Simulation summary

| Formula | Space group | Theory | Result |
|---|---|---|---|
| monoclinic CaSi7N10 | Pc | DFT (r2SCAN) | n (E ∥ b) 1.961; refractive index for light polarized at θ = 24° from z and φ = 0° from x 1.963; refractive index for light polarized at θ = 66° from z and φ = 180° from x 1.981 |
| triclinic (N2H5)4(P4O12) | P-1 | r2SCAN+rVV10 | splitting of the top two valence bands 0.07 eV |